monoclinic Sr5LaAlHf3Ge2O18 in C2, #5 by r²SCAN -> electronic permittivity 4.07, lowest optical vibration at Γ -46 cm⁻¹, highest vibration at Γ, with the longitudinal shift 827 cm⁻¹
orthorhombic Sc5W2C7 in Cmmm, #65 by r²SCAN -> reflectance (450 nm) 44 %, reflectance (550 nm) 42 %, reflectance (633 nm) 40 %, reflectance (650 nm) 39 %
orthorhombic Co4Pd3Ru in Immm, #71 by MACE-MPA-0 (machine-learned potential) -> bulk modulus 189 GPa
Sr2CuF6 in Cmce by r2SCAN and HSE06 -> electronic permittivity 2.17, ionic permittivity 4.22, refractive index 1.47, birefringence 0.016, reflectance below the gap 0.037, electronic polarisability 9.01 Å³ per formula unit
orthorhombic SrYAuSi3 in Fmmm, #69 by r²SCAN -> shear modulus 56.6 GPa, Young's modulus 140 GPa, Poisson ratio 0.23, density 5.90 g/cm³, hydrostatic bulk modulus 82.8 GPa, universal anisotropy index 0.32
HgCd3Te4 in P-4m2 by r2SCAN+rVV10 -> mean phonon frequency (Hg) 58 cm-1, mean phonon frequency (Cd) 95 cm-1, mean phonon frequency (Te) 108 cm-1
tetragonal SrSnF4 in P4/nmm, #129 by r2SCAN+rVV10 -> mean Bader basin volume (Sr) 16.4 Å³, mean Bader basin volume (Sn) 22.5 Å³, mean Bader basin volume (F) 13.3 Å³
BiVO4 (010) [Pbcn] on ZnS (110) [F-43m] by r2SCAN+rVV10 with HSE06 band edges -> valence offset (film less substrate) -1.66 eV, conduction offset (film less substrate) -1.51 eV
triclinic SrWON2 in P1, #1, point defect O(N), site 1a at 0.51 1.01 0.51 by r2SCAN with HSE06 band edges -> transition level above valence band (+1/0) 1.40 eV, transition level below conduction band (+1/0) 0.00 eV
monoclinic TlHfSe2F in P2_1/m, #11 by r2SCAN+rVV10 -> mean Bader basin volume (Tl) 29.6 Å³, mean Bader basin volume (Hf) 12.6 Å³, mean Bader basin volume (Se) 31.9 Å³, mean Bader basin volume (F) 15.9 Å³
cubic Fr2CeAgBr6 in Fm-3m, #225 by r2SCAN+U -> distance to the next valence band of its spin 0.77 eV, distance to the valence top of the other spin 0.73 eV
rhombohedral KBiCu2Cl6 in R-3, #148 by r2SCAN+rVV10 shifted to the HSE06 gap -> refractive index at 589 nm (across c) 2.06, refractive index at 589 nm (along c) 1.86
orthorhombic Ti6Mn5Ir in Immm, #71 by r²SCAN -> site moments (Ir) 0.11 μB
hexagonal EuYbSi4N7 in P6_3mc, #186 by r²SCAN -> colour CIELAB (L*) 48, colour CIELAB (a*) 0.00, colour CIELAB (b*) -2, colour CIELAB (C*) 2
cubic Fr2NaScBr6 in Fm-3m, #225 by r²SCAN -> r2SCAN gap without the coupling 3.56 eV
CsTi(SO4)2 in P-1 by r2SCAN+U -> mean Bader basin volume (Cs) 36.1 Å³, mean Bader basin volume (Ti) 8.2 Å³, mean Bader basin volume (S) 3.5 Å³, mean Bader basin volume (O) 16.2 Å³
Zr3GaO in Cmcm by r²SCAN -> field gradient Vzz (Ga) 4.48 ×10²¹ V/m², field gradient's asymmetry (Ga) 0.90, quadrupole coupling size (Ga) 18.5 MHz, highest NQR line (Ga) 10.4 MHz, field gradient Vzz (O) 1.78 ×10²¹ V/m², field gradient's asymmetry (O) 0.31
tetragonal FeIr7 in I4/mmm, #139, point defect Mn(Fe), 1 in 4 by HSEsol -> density of states within about 0.4 eV of the Fermi level 0.586 states/eV per atom, spin polarisation near the Fermi level -2.85 %, largest spin moment on one atom 4.071 μB
Pm-3m TmAu(110) on F-43m CuI(110) by r2SCAN+rVV10 -> shortest distance across 2.51 Å, interface dipole -0.607 eV
NaYS2 (10-14) [R-3m] on AlInP2 (001) [P-4m2] [zincblende (100)] by r2SCAN+rVV10 with HSE06 band edges -> valence offset (film less substrate) -1.33 eV, conduction offset (film less substrate) -0.34 eV
cubic CuPd2Se4 in Fd-3m, #227 by r²SCAN -> elastic constant (C11) 110 GPa, elastic constant (C12) 74.3 GPa, elastic constant (C44) 30.1 GPa
Zn2Sn2AsP3 in C2 by r²SCAN -> electronic permittivity 11.18, lowest optical vibration at Γ 79 cm⁻¹, highest vibration at Γ, with the longitudinal shift 352 cm⁻¹, largest principal static permittivity 13.67
monoclinic Na2Ti5Se8 in C2/m, #12 by r²SCAN -> net moment 0.4 μB/atom
tetragonal CsGaI4 in I-4, #82 by r2SCAN+rVV10 -> field gradient Vzz (Cs) 2.22 ×10²¹ V/m², field gradient's asymmetry (Cs) 0.00, quadrupole coupling size (Cs) 0.184 MHz, highest NQR line (Cs) 0.039 MHz, field gradient Vzz (Ga) 0.39 ×10²¹ V/m², field gradient's asymmetry (Ga) 0.00